r2SCAN+SOC predicts that electrons in the conduction band of tetragonal SrS2 (strontium disulfide) [I4/mcm] has a Seebeck coefficient at 900 K (doping 1e+18 per cm³) of -761 μV/K, a Seebeck coefficient at 900 K (doping 1e+19 per cm³) of -563 μV/K, a Seebeck coefficient at 900 K (doping 1e+20 per cm³) of -367 μV/K and a Seebeck coefficient at 900 K (doping 1e+21 per cm³) of -185 μV/K.
r2SCAN with hybrid band edges predicts that an amorphous La0.6B0.4O1.5/GaN stack (remark: a learned potential made the glass) has a hole barrier of 0.874 eV.
r2SCAN+rVV10 predicts that IrO2(100) [P4_2/mnm]/Ir3Si(001) [I4/mcm], fit 2 has a work of separation of 3.52 J/m², a shortest distance across of 1.67 Å and a contact potential of 1.28 eV.
r2SCAN+rVV10 predicts that amorphous In88Sn12 oxide (remark: a learned potential made the glass; this method failed its lab check; its conductivities tend to be low) has a Allen-Feldman thermal conductivity (600 K) of 0.882 W/(m K).
As measured, Fe0.5Ni0.5 (alloy, Fm-3m) has an ordered moment of 2.54 μB (single crystal, for Fe, 300 K, disordered, neutron scattering). DFT-PBEsol predicts that tetrataenite (NiFe) has a density of states within about 0.2 eV of the Fermi level of 0.631 states/eV per atom, a mean Fermi velocity of 4.507 10⁵ m/s, a spin polarisation near the Fermi level of -31.57 % and a largest spin moment on one atom of 2.598 μB.
DFT-r2SCAN predicts that triclinic SrUO2(SeO3)2 [P-1] has an electrons per atom (filled shells, O 2p) of 4.7 and a band centre from the valence band top (filled shells, O 2p) of -2.41 eV.
DFT-r2SCAN gives triclinic CaMgP2O7 (calcium magnesium pyrophosphate) [P-1] (at 300 K) a median free path (heat carriers) of 4.9 nm, a median speed (heat carriers) of 3.0 km/s and a median lifetime (heat carriers) of 1.7 ps.
DFT-r2SCAN predicts that a defect pair of an interstitial H atom and an interstitial O atom in beta-silicon nitride has a metastable transition level above valence band (+1/0) of 0.35 eV and a metastable transition level above valence band (-2/-3) of 3.63 eV.